DFT results

Compound & Symmetry & Functional & Result \\
\hline
rhombohedral Al3CrHf2 & R-3m & r²SCAN & 5d-projected local density of states at the Fermi level per eV per hafnium atom 0.82; 3d-projected local density of states at the Fermi level per eV per chromium atom 0.95; 3p-projected local density of states at the Fermi level per eV per aluminum atom 0.20 \\
tetragonal GeLa2Pt4Sb3 & P-4m2 & r²SCAN & 5d-projected local density of states at the Fermi level per eV per lanthanum atom 0.49; 4f-projected local density of states at the Fermi level per eV per lanthanum atom 0.12; 5d-projected local density of states at the Fermi level per eV per platinum atom 0.28; 4s-projected local density of states at the Fermi level per eV per germanium atom 0.11; 4p-projected local density of states at the Fermi level per eV per germanium atom 0.34; 5s-projected local density of states at the Fermi level per eV per antimony atom 0.053 \\
tetragonal GaSbZr4 & P4/mcc & r²SCAN & 4d-projected local density of states at the Fermi level per eV per zirconium atom 0.61; 4s-projected local density of states at the Fermi level per eV per gallium atom 0.008; 4p-projected local density of states at the Fermi level per eV per gallium atom 0.21; 5s-projected local density of states at the Fermi level per eV per antimony atom 0.016; 5p-projected local density of states at the Fermi level per eV per antimony atom 0.079 \\
triclinic C20H20AsF6O4S12 & P-1 & r2SCAN+rVV10 & 2p-projected local density of states at the Fermi level per eV per carbon atom 0.085; 1s-projected local density of states at the Fermi level per eV per hydrogen atom 0.002; 4s-projected local density of states at the Fermi level per eV per arsenic atom 0.00; 4p-projected local density of states at the Fermi level per eV per arsenic atom 0.00; 2p-projected local density of states at the Fermi level per eV per oxygen atom 0.005; 3p-projected local density of states at the Fermi level per eV per sulfur atom 0.26 \\
RbAmS4 & P4/nbm & r2SCAN+rVV10 & 6d-projected local density of states at the Fermi level per eV per americium atom 0.10; 5f-projected local density of states at the Fermi level per eV per americium atom 2.12; 3p-projected local density of states at the Fermi level per eV per sulfur atom 0.12 \\
monoclinic Ba3In2 & C2/c & r²SCAN & 5d-projected local density of states at the Fermi level per eV per barium atom 0.57; 5s-projected local density of states at the Fermi level per eV per indium atom 0.010; 5p-projected local density of states at the Fermi level per eV per indium atom 0.74 \\
orthorhombic Ca2Cu3P4 & Ibam & r²SCAN & 3d-projected local density of states at the Fermi level per eV per calcium atom 0.083; 3d-projected local density of states at the Fermi level per eV per copper atom 0.10; 3p-projected local density of states at the Fermi level per eV per phosphorus atom 0.27 \\
orthorhombic Al2AuGaLa & Imm2 & r²SCAN & 5d-projected local density of states at the Fermi level per eV per lanthanum atom 0.40; 4f-projected local density of states at the Fermi level per eV per lanthanum atom 0.064; 5d-projected local density of states at the Fermi level per eV per gold atom 0.048; 4s-projected local density of states at the Fermi level per eV per gallium atom 0.033; 4p-projected local density of states at the Fermi level per eV per gallium atom 0.17; 3p-projected local density of states at the Fermi level per eV per aluminum atom 0.18 \\
NaSnSb & P63mc & r2SCAN+rVV10 & 5s-projected local density of states at the Fermi level per eV per tin atom 0.009; 5p-projected local density of states at the Fermi level per eV per tin atom 0.026; 5s-projected local density of states at the Fermi level per eV per antimony atom 0.005; 5p-projected local density of states at the Fermi level per eV per antimony atom 0.028 \\
monoclinic AlCa2Pt2Sn3 & Cm & r²SCAN & 3d-projected local density of states at the Fermi level per eV per calcium atom 0.23; 5d-projected local density of states at the Fermi level per eV per platinum atom 0.15; 3p-projected local density of states at the Fermi level per eV per aluminum atom 0.21; 5s-projected local density of states at the Fermi level per eV per tin atom 0.062; 5p-projected local density of states at the Fermi level per eV per tin atom 0.26 \\
monoclinic Cs3K2O6Os & C2/m & r²SCAN & 5d-projected local density of states at the Fermi level per eV per osmium atom 1.41; 2p-projected local density of states at the Fermi level per eV per oxygen atom 0.28 \\
orthorhombic Ag2BiTe3 & Cmcm & r2SCAN+rVV10 & 4d-projected local density of states at the Fermi level per eV per silver atom 0.21; 6s-projected local density of states at the Fermi level per eV per bismuth atom 0.041; 6p-projected local density of states at the Fermi level per eV per bismuth atom 0.29; 5s-projected local density of states at the Fermi level per eV per tellurium atom 0.018; 5p-projected local density of states at the Fermi level per eV per tellurium atom 0.74 \\